crystal, theory, minimum interfacial distance [Å], interface dipole barrier [eV]
I4/mmm La2BiO2(101) on C2/c Nb2O5(001), r2SCAN+rVV10, 1.95, -3.24